When Pt2Mo-type MoNi2 (Immm) is calculated with PBEsol+DMFT, the Sommerfeld coefficient is 6.117 mJ/(mol K²).

We ran PBEsol+DMFT on monoclinic ordered Zr1.25Ti0.75O (Cm) and found that its Sommerfeld coefficient is 2.664 mJ/(mol K²).

We ran PBEsol+DMFT on tetragonal Ca2VO4 (I4/mmm) (in the Sr2VO4 lattice) and found that its Sommerfeld coefficient is 35.343 mJ/(mol K²).

When orthorhombic PtNiCu3 (Imm2) is calculated with PBEsol+DMFT, the Sommerfeld coefficient is 10.535 mJ/(mol K²).

We ran PBEsol+DMFT on Cu2STe (I-42d) and found that its Sommerfeld coefficient is 6.276 mJ/(mol K²).

When hexagonal TaW4MoN6 (P-6m2) is calculated with PBEsol+DMFT, the Sommerfeld coefficient is 14.15 mJ/(mol K²).

We ran PBEsol+DMFT on monoclinic Sr2CaCoS6 (P21/c) (in the Sr2CaIrS6 lattice) and found that its Sommerfeld coefficient is 85.34 mJ/(mol K²).

We ran PBEsol+DMFT on hexagonal CoNiGe (10-10) (P-62m) (11.4 Å slab) and found that its Sommerfeld coefficient is 24.969 mJ/(mol K²).